At the r2SCAN meta-GGA level, AgPSe in Pnma shows a maximum ρλ over the transport axes of 439 ×10⁻¹⁶ Ω m².

At the r2SCAN meta-GGA level, Y2FeNi3Ge4 in P-4m2 shows a maximum ρλ over the transport axes of 60.2 ×10⁻¹⁶ Ω m².